DFT results

crystal & symmetry & functional & result \\
\hline
Sb8Te3 & R-3m & r²SCAN+D4 & volume of the unit cell (hexagonal axes, Z = 3) 1049 Å³; volume per atom 31.80 Å³ \\
Pd2InSn & Pmmm & GGA-PBEsol & volume of the unit cell (16 atoms) 288.7 Å³ \\